Nb₃Sc₁₁O₂₄ in P1, interstitial Nb (Nbᵢ); DD-RSH-CAM (remark: further charges may be stable); (5+/4+) level relative to the valence band maximum 3.47 eV; (5+/4+) level's depth below the conduction band minimum 2.34 eV; (4+/3+) level relative to the valence band maximum 3.83 eV; (4+/3+) level's depth below the conduction band minimum 1.98 eV; (3+/2+) level relative to the valence band maximum 4.30 eV; (3+/2+) level's depth below the conduction band minimum 1.52 eV
lanthanum lutetium oxide in R-3, conduction-band electrons; r2SCAN with spin–orbit coupling; thermoelectric power (TEP) at 600 K with doping of 1e+18 per cubic centimetre -584 uV/K; thermoelectric power (TEP) at 600 K with doping of 1e+19 per cubic centimetre -389 uV/K; thermoelectric power (TEP) at 600 K with doping of 1e+20 per cubic centimetre -215 uV/K; thermoelectric power (TEP) at 600 K with doping of 1e+21 per cubic centimetre -116 uV/K
Al₂Au₅ in P-1, Sn on the Al site (Sn_Al), 1 in 8; HSE; ΔE_sub 0.68 eV
BiPd₂Sr in R-3m; r2SCAN+rVV10; Vzz at the Sr nucleus -5.62 ×10²¹ V/m²; (Vxx − Vyy)/Vzz at the Sr site 0.00; unsigned quadrupole coupling constant (QCC) of Sr 41.5 MHz; highest NQR transition frequency for Sr 6.91 MHz; Vzz at the Pd nucleus 8.58 ×10²¹ V/m²; (Vxx − Vyy)/Vzz at the Pd site 0.00
wurtz-stannite CdCu₂SiS₄; r²SCAN; volumetric mass density 4.30 g/cm3; decomposition energy ΔEd (compound minus competing phases) -17 meV atom⁻¹; cohesion energy 3.80 eV per atom; vs lab value: density = 4.258 g/cm³ (wurtz-stannite, 300 K, X-ray)
Zr₈C₃ON₃ in R-3m; r²SCAN; average QTAIM atomic volume of Zr 13.2 Å^3; average QTAIM atomic volume of C 14.6 Å^3; average QTAIM atomic volume of O 10.9 Å^3; average QTAIM atomic volume of N 13.1 Å^3
SnSrSe₃ in Pnma, at 300 K; r2SCAN+rVV10; a-axis lattice thermal conductivity of a single 100 nm grain 1.1 W/(m K); grain-interior phonon thermal conductivity parallel to b at 100 nm grain size 2.2 W/(m K); κL ∥ c (within one 100 nm grain) 0.87 W/(m K)
Zn₀.₉₃₇₅Mg₀.₀₆₂₅O/Mg₀.₂₅Cd₀.₁₂₅Zn₀.₆₂₅O on ZnO(0001); HSE06 with spin–orbit coupling (remark: this method failed a lab check: barrier for holes); valence band offset ΔEv (positive if lower in Mg₀.₂₅Cd₀.₁₂₅Zn₀.₆₂₅O) 0.158 eV
Sc₂BaAs₂ in I4/mmm; r2SCAN+rVV10; Vzz at the Ba nucleus -4.18 ×10²¹ V/m²; (Vxx − Vyy)/Vzz at the Ba site 0.00; unsigned quadrupole coupling constant (QCC) of Ba 23.9 MHz; highest NQR transition frequency for Ba 11.9 MHz; Vzz at the Sc nucleus 1.88 ×10²¹ V/m²; (Vxx − Vyy)/Vzz at the Sc site 0.00
In₃ICl₂ in I4/mmm; r2SCAN+rVV10; E_form -0.73 eV per atom
NbTa₂Te₆ in C2/m; r2SCAN+rVV10; atomic volume 26.8 Å^3/atom
K₂PdN₄O₁₂ in P2₁/c; r2SCAN shifted to the HSE06 gap; index of refraction for c-polarized light (589 nm) 1.60; refractive index along the b axis at 589 nm 1.66; refractive index na at 589 nm 1.68